Calculated properties

formula	symmetry	theory	result
B1 yttrium(III) nitride	-	optB86b-vdW	cell volume (Z = 4) 116.1 Å³
Ca2Zn5Si3	#115	r2SCAN	cell volume 181.7 Å³; number of formula units Z 1
KPtF3	#221	r2SCAN	cell volume (5 atoms) 82.00 Å³
Li5AuO4	#12	PBE	cell volume (20 atoms) 209.6 Å³
ZrMoO5	#2	r²SCAN+rVV10	cell volume (28 atoms) 381.6 Å³
NaNi3BAs	#191	r2SCAN	cell volume 152.0 Å³; number of atoms in the cell 12; volume per atom 12.67 Å³
Na2ThAg2Se4	#12	HSE06	cell volume (Z = 2) 463.1 Å³
Ni14CuGa	#38	r2SCAN	cell volume (Z = 2) 343.4 Å³
SrCaPd2	#225	r2SCAN	cell volume 376.2 Å³; number of atoms in the cell 16
Hf5Au	Cmmm	PBEsol	cell volume (Z = 2) 244.9 Å³
Ti(HAsO4)2·H2O	#14	r²SCAN+rVV10	cell volume (Z = 4) 669.4 Å³
Ti2ZnSi4	#63	r2SCAN	cell volume 394.2 Å³; number of formula units Z 4
La2NiLiGe4	#38	PBEsol	cell volume 309.4 Å³; number of formula units Z 2; volume per atom 19.34 Å³
Ag2SiTe2S	#36	r²SCAN+rVV10	cell volume 634.6 Å³; number of formula units Z 4
Re3Se4Br	#14	r²SCAN+rVV10	cell volume 795.5 Å³; number of atoms in the cell 32; volume per atom 24.86 Å³
SnGeSSe3	#156	r²SCAN+D3(BJ)	cell volume 142.6 Å³; number of formula units Z 1; volume per atom 23.77 Å³